Computed values

Q: What does DD-RSH-CAM, as a correction to r²SCAN give for the (0001) surface of BiLa3O6 in R-3, no. 148?
A: The surface DD-RSH-CAM ionization potential is 4.40 eV and the depth of the DD-RSH-CAM conduction band minimum below the vacuum level is -0.25 eV.